Calculated properties

KNdPdO3 [C2/m] by r²SCAN => average second-order on-site IFC of K atoms 46 N/m, average second-order on-site IFC of Nd atoms 199 N/m, average second-order on-site IFC of Pd atoms 329 N/m, average second-order on-site IFC of O atoms 159 N/m